Crystal & Space group & System & Theory & Remark & Result \\
\hline
NaLi$_3$SiO$_4$ & I4$_1$/a, #88 & sodium-on-lithium antisite, Wyckoff position 16f (0.03, 0.09, 0.56) & r2SCAN with HSE06 band edges & - & (+1/0) thermodynamic transition level above the valence band edge 1.10 eV; (+1/0) thermodynamic transition level below the conduction band edge 5.37 eV \\
bixbyite In$_2$O$_3$ & - & oxygen interstitial & r2SCAN & - & (+2/+1) thermodynamic transition level above the valence band edge -0.27 eV; (+1/0) thermodynamic transition level above the valence band edge 0.32 eV; (0/-2) thermodynamic transition level above the valence band edge 1.65 eV \\
Na$_2$LuMoO$_4$(PO$_4$) & Ibca, #73 & holmium dopant on a sodium site & r2SCAN with HSE06 band edges & further charges may be stable; 4f levels left out & (+2/+1) thermodynamic transition level above the valence band edge 4.28 eV; (+2/+1) thermodynamic transition level below the conduction band edge 1.44 eV; (+1/0) thermodynamic transition level above the valence band edge 4.84 eV; (+1/0) thermodynamic transition level below the conduction band edge 0.87 eV \\
y-Y$_2$Si$_2$O$_7$ & - & phosphorus dopant on a silicon site, 2e Wyckoff site, (x, y, z) = (0.71, 0.25, 0.13) & DD-RSH-CAM & - & (+1/-1) thermodynamic transition level above the valence band edge 6.49 eV; (+1/-1) thermodynamic transition level below the conduction band edge 2.58 eV \\
gallium aluminum phosphide GaAl$_2$P$_3$ & Cc, #9 & phosphorus interstitial & HSE06 & further charges may be stable & (+1/-1) thermodynamic transition level above the valence band edge 1.25 eV; (+1/-1) thermodynamic transition level below the conduction band edge 1.04 eV \\
CaGa2O4 & Pna21 & interstitial O & r2SCAN with HSE06 band edges & - & (+2/+1) thermodynamic transition level above the valence band edge 0.44 eV; (+2/+1) thermodynamic transition level below the conduction band edge 4.43 eV; (+1/0) thermodynamic transition level above the valence band edge 1.08 eV; (+1/0) thermodynamic transition level below the conduction band edge 3.79 eV; (0/-1) thermodynamic transition level above the valence band edge 2.77 eV; (0/-1) thermodynamic transition level below the conduction band edge 2.10 eV \\
Ta2O3(TeO3)2 & P21/c & Ti on Ta's site, site 4e at 0.37 0.0 0.6 & r2SCAN with HSE06 band edges & - & (0/-1) thermodynamic transition level above the valence band edge 1.05 eV; (0/-1) thermodynamic transition level below the conduction band edge 3.63 eV; (-1/-2) thermodynamic transition level above the valence band edge 4.46 eV; (-1/-2) thermodynamic transition level below the conduction band edge 0.22 eV \\
cesium tin selenide CsSnSe$_3$ & P-1, #2 & arsenic dopant on a selenium site, Wyckoff site 2i, x = 0.19, y = 0.62, z = 0.61 & r2SCAN+rVV10 with HSE06 band edges & - & (+1/0) thermodynamic transition level above the valence band edge 0.89 eV; (+1/0) thermodynamic transition level below the conduction band edge 1.00 eV; (0/-1) thermodynamic transition level above the valence band edge 1.37 eV; (0/-1) thermodynamic transition level below the conduction band edge 0.52 eV \\
SnHgAg$_2$Te$_2$S$_2$ & C2, no. 5 & nitrogen substitutional on tellurium & r2SCAN+rVV10 with HSE06 band edges & - & (0/-1) thermodynamic transition level above the valence band edge 0.10 eV; (0/-1) thermodynamic transition level below the conduction band edge 0.55 eV \\
chalcopyrite ZnSnP$_2$ & I-42d, #122 & missing phosphorus atom & DD-RSH-CAM & - & (+1/0) thermodynamic transition level above the valence band edge 0.60 eV; (+1/0) thermodynamic transition level below the conduction band edge 1.15 eV; (0/-1) thermodynamic transition level above the valence band edge 1.00 eV; (0/-1) thermodynamic transition level below the conduction band edge 0.75 eV \\
Bi$_4$GeTe$_7$ & P-3m1, #164 & missing tellurium atom, Wyckoff position 2d (1/3, 2/3, 0.65) & r2SCAN+rVV10 with HSE06 band edges & further charges may be stable & (0/-2) thermodynamic transition level above the valence band edge 0.69 eV; (0/-2) thermodynamic transition level below the conduction band edge 0.27 eV \\
diamond (C) & - & iodine at a substitutional site & HSE06 & - & (+3/+2) thermodynamic transition level above the valence band edge 0.82 eV; (+3/+2) thermodynamic transition level below the conduction band edge 4.49 eV; (+2/+1) thermodynamic transition level above the valence band edge 1.95 eV; (+2/+1) thermodynamic transition level below the conduction band edge 3.35 eV \\
zinc gallium selenide ZnGa$_2$Se$_4$ & P-42m, #111 & lithium dopant on a zinc site & DD-RSH-CAM & further charges may be stable & (0/-1) thermodynamic transition level above the valence band edge 0.63 eV; (0/-1) thermodynamic transition level below the conduction band edge 1.97 eV \\
CdGaAsS & R3m, #160 & silicon dopant on a gallium site & DD-RSH-CAM & - & (+1/0) thermodynamic transition level above the valence band edge 1.63 eV; (+1/0) thermodynamic transition level below the conduction band edge 0.00 eV \\
CdZnO2 & Pna21 & F on O's site, site 4a at 0.06 0.61 0.36 & HSE06 & - & (+1/0) thermodynamic transition level above the valence band edge 1.58 eV; (+1/0) thermodynamic transition level below the conduction band edge 0.02 eV \\
rutile SnO2 & P42/mnm & Ga on Sn's site next to a vacancy of O & HSE06 & - & (+2/+1) thermodynamic transition level above the valence band edge 0.10 eV; (+2/+1) thermodynamic transition level below the conduction band edge 2.75 eV \\
zinc-blende InP & F-43m & S on P's site next to a vacancy of In & HSE06 & S_P–v_In can rearrange into a lower defect & (0/-1) thermodynamic transition level above the valence band edge 0.40 eV; (0/-1) thermodynamic transition level below the conduction band edge 0.95 eV; (-1/-2) thermodynamic transition level above the valence band edge 0.74 eV; (-1/-2) thermodynamic transition level below the conduction band edge 0.61 eV \\
Tl$_2$SiS$_3$ & P-1, #2 & silicon interstitial & r2SCAN+rVV10 with HSE06 band edges & further charges may be stable & (+1/0) thermodynamic transition level above the valence band edge 1.76 eV; (+1/0) thermodynamic transition level below the conduction band edge 0.88 eV \\
ordered Mg$_{0.25}$Cd$_{0.75}$Te & I-42m, #121 & missing magnesium atom & HSE06 & further charges may be stable & (+2/0) thermodynamic transition level above the valence band edge 0.34 eV; (+2/0) thermodynamic transition level below the conduction band edge 1.67 eV; (0/-2) thermodynamic transition level above the valence band edge 0.78 eV; (0/-2) thermodynamic transition level below the conduction band edge 1.24 eV \\
Cd$_3$SeS$_2$ & Fdd2, #43 & dysprosium dopant on a cadmium site, site 16b, x/a = 0.0, y/b = 0.25, z/c = 0 & HSE06 & 4f levels left out & (+1/0) thermodynamic transition level above the valence band edge 1.87 eV; (+1/0) thermodynamic transition level below the conduction band edge 0.02 eV \\
BaCuSi$_2$P$_3$ & P2$_1$/m, #11 & carbon dopant on a phosphorus site, 2e Wyckoff site, (x, y, z) = (0.91, 0.25, 0.37) & HSE06 & - & (0/-1) thermodynamic transition level above the valence band edge 0.03 eV; (0/-1) thermodynamic transition level below the conduction band edge 1.10 eV \\
cation-ordered wurtzite Zn$_3$WN$_4$ & - & lithium dopant on a zinc site, at (0, 0.17, 0), Wyckoff 2a & r2SCAN with HSE06 band edges & - & (0/-1) thermodynamic transition level above the valence band edge 0.12 eV; (0/-1) thermodynamic transition level below the conduction band edge 3.72 eV \\
ordered LiTa$_{0.5}$Nb$_{0.5}$O$_3$ & R3, #146 & titanium dopant on a tantalum site & HSE06 & further charges may be stable & (+3/+2) thermodynamic transition level above the valence band edge 1.24 eV; (+3/+2) thermodynamic transition level below the conduction band edge 3.91 eV; (+2/-1) thermodynamic transition level above the valence band edge 1.32 eV; (+2/-1) thermodynamic transition level below the conduction band edge 3.83 eV \\
K6Si2O7 & P21/c & interstitial H & HSE06 & - & (+1/-1) thermodynamic transition level above the valence band edge 3.48 eV; (+1/-1) thermodynamic transition level below the conduction band edge 1.77 eV \\